Calculated properties

crystal, space group, case, measured, functional, remark, effective mass of electrons [m₀]
B1 Mg2 N3 Zn1, P63/mmc, -, -, optB86b-vdW, -, 0.22
Cl4 Fr3 K1, Cmmm, -, -, LAK, -, 0.38
pyrite-type SiN2, -, "biaxial ε_∥ = -2.4%, (001) plane", -, GFN1-xTB (tight binding), doubtful, 1.78
Rb2NaBi, P63/mmc, -, -, r²SCAN+D4, -, 0.10
B4 S7 Sn1, Pmn21, -, -, r2SCAN meta-GGA, -, 0.68
C6H6N2O2, Pna21, at 4 GPa, -, r²SCAN+D3(BJ), -, 2.12
Cr1 Ni1 O3, P-1, -, -, r²SCAN+U, -, 5.20
Br8 Cd3 Na2, C2/m, -, -, r²SCAN+rVV10, -, 0.33
Au1 H2 Li1 S2, Pm, -, -, r2SCAN meta-GGA, -, 0.26
K3Pa2PuSe6, C2/m, -, -, r²SCAN+rVV10, -, 6.80
Au1 Cs1 Np1 S3, Cmcm, -, -, r²SCAN+rVV10, -, 4.10
MoSi2-type OsAl2, -, -, -, r2SCAN meta-GGA, -, 0.68
C7H12ClNO6, P-1, -, -, r²SCAN+rVV10, -, 4.20
K2PbMnI6, R-3, -, -, r²SCAN+U+rVV10, -, 0.75
C13H12BrF3O2, P21, -, -, r²SCAN+rVV10, -, 13.00
Bi2 O6 V1 Zn1, Cm, -, -, r²SCAN+U, -, 0.39
Cl3 F1 Np1, C2/m, -, -, r²SCAN+rVV10, -, 5.90
C10H20O7, P-1, -, -, r²SCAN+rVV10, -, 1.20
C16H14Cu2I2S2, P-1, -, -, r²SCAN+rVV10, -, 19.00
La1 Na1 Ni1 O6 W1, P21/m, -, -, r²SCAN+U, -, 6.30
Bi1 Cs2 O6 Pu1, Fm-3m, -, -, r2SCAN meta-GGA, -, 17.00
Li2Sr2BrCl5, P1, -, -, DFT (PBEsol), -, 0.40
Cr2 F12 Mg1, P-1, -, -, r²SCAN+U+rVV10, -, 11.00
SiC (silicon carbide), P3m1, "biaxial ε_∥ = -2%, (11-20) plane", "unstrained SiC (α, wurtzite, P63mc): electron mass = 0.6 m_e", MGGAC, -, 0.36